According to G0W0@r2SCAN, B2 CuSc has a hot-electron lifetime at 2 eV (G0W0) of 3.6 fs, a mean free path for inelastic scattering of 2 eV electrons at the G0W0 level of 1.3 nm, a mean free path for inelastic scattering of 5 eV electrons at the G0W0 level of 0.3 nm, a G0W0 hole lifetime at 2 eV of 4.2 fs and a hole IMFP at 2 eV (G0W0) of 1.9 nm.

According to G0W0@r2SCAN, InZn (space group P6_3/mmc, No. 194) has a hot-electron lifetime at 2 eV (G0W0) of 12.0 fs, a mean free path for inelastic scattering of 2 eV electrons at the G0W0 level of 16.4 nm, a mean free path for inelastic scattering of 5 eV electrons at the G0W0 level of 3.6 nm, a G0W0 hole lifetime at 2 eV of 9.0 fs and a hole IMFP at 2 eV (G0W0) of 10.1 nm.

At the G0W0@r2SCAN level, InSb-IV (space group Cmcm, No. 63) shows a hot-electron lifetime at 2 eV (G0W0) of 13.3 fs, a mean free path for inelastic scattering of 2 eV electrons at the G0W0 level of 10.2 nm, a mean free path for inelastic scattering of 5 eV electrons at the G0W0 level of 2.6 nm, a G0W0 hole lifetime at 2 eV of 8.5 fs and a hole IMFP at 2 eV (G0W0) of 6.8 nm.

According to G0W0@r2SCAN, Zn2AuAg (space group P2_1, No. 4) has a hot-electron lifetime at 2 eV (G0W0) of 18.9 fs, a mean free path for inelastic scattering of 2 eV electrons at the G0W0 level of 14.3 nm, a mean free path for inelastic scattering of 5 eV electrons at the G0W0 level of 4.4 nm, a G0W0 hole lifetime at 2 eV of 11.4 fs and a hole IMFP at 2 eV (G0W0) of 11.1 nm.

According to G0W0@r2SCAN, Au4Cd3Zn (space group Pmma) (start: r²SCAN) has a hot-electron lifetime at 2 eV (G0W0) of 19.4 fs, a mean free path for inelastic scattering of 2 eV electrons at the G0W0 level of 21.8 nm, a G0W0 hole lifetime at 2 eV of 14.2 fs, a hole IMFP at 2 eV (G0W0) of 16.4 nm and a mean free path for inelastic scattering of 5 eV electrons at the G0W0 level of 4.2 nm.

At the G0W0@r2SCAN level, ScC (space group Pnma, No. 62) shows a hot-electron lifetime at 2 eV (G0W0) of 4.1 fs, a mean free path for inelastic scattering of 2 eV electrons at the G0W0 level of 1.3 nm and a mean free path for inelastic scattering of 5 eV electrons at the G0W0 level of 0.3 nm.

According to G0W0@r2SCAN, Zn2Ir (space group Cmcm, No. 63) (start: r²SCAN) has a hot-electron lifetime at 2 eV (G0W0) of 12.2 fs, a mean free path for inelastic scattering of 2 eV electrons at the G0W0 level of 8.5 nm, a G0W0 hole lifetime at 2 eV of 5.7 fs, a hole IMFP at 2 eV (G0W0) of 1.4 nm and a mean free path for inelastic scattering of 5 eV electrons at the G0W0 level of 2.5 nm.

According to G0W0@r2SCAN, Pd2Mg (space group Pnma, No. 62) has a hot-electron lifetime at 2 eV (G0W0) of 9.6 fs, a mean free path for inelastic scattering of 2 eV electrons at the G0W0 level of 8.7 nm, a mean free path for inelastic scattering of 5 eV electrons at the G0W0 level of 1.7 nm, a G0W0 hole lifetime at 2 eV of 4.7 fs and a hole IMFP at 2 eV (G0W0) of 0.8 nm.